DFT results

Li$_{4}$Cr$_{3}$MoO$_{8}$ [C2, No. 5] by HSE06 hybrid DFT -> maximum local magnetic moment 2.44 μB, J$_{s}$ 0.00 T
Fe2Si [P-3m1] by DFT (PBE) -> maximum local magnetic moment 2.60 μB, J$_{s}$ 0.00 T, Fermi-level spin polarization magnitude 0.0 %, energy of the lowest non-ferromagnetic order relative to the ferromagnetic state -10 meV per magnetic atom
V$_{3}$Rh$_{5}$ [Amm2, No. 38] by r2SCAN meta-GGA -> maximum local magnetic moment 1.20 μB, J$_{s}$ 0.00 T, Fermi-level spin polarization magnitude 0.0 %, energy of the lowest non-ferromagnetic order relative to the ferromagnetic state -14 meV per magnetic atom
Zn$_{2}$MnO$_{3}$ [P31m, No. 157] by r2SCAN+U -> maximum local magnetic moment 4.01 μB, J$_{s}$ 0.00 T, energy of the lowest non-ferromagnetic order relative to the ferromagnetic state -81 meV per magnetic atom
Tl$_{2}$ZnNiF$_{6}$ [P4/mmm, No. 123] by r2SCAN+U -> maximum local magnetic moment 1.76 μB, J$_{s}$ 0.00 T, energy of the lowest non-ferromagnetic order relative to the ferromagnetic state -22 meV per magnetic atom
quadruple perovskite CaCu3Fe4O12 [Im-3] by r2SCAN meta-GGA -> maximum local magnetic moment 3.14 μB, J$_{s}$ 0.80 T, Fermi-level spin polarization magnitude 69 %
RbVMo2O8 [P-3m1] by r2SCAN+U -> maximum local magnetic moment 1.47 μB, J$_{s}$ 0.00 T, energy of the lowest non-ferromagnetic order relative to the ferromagnetic state -2 meV per magnetic atom
MnMo$_{2}$O$_{4}$ [R$\bar{3}$m, No. 166] by r2SCAN+U (remark: the magnetic order is undecided) -> maximum local magnetic moment 4.06 μB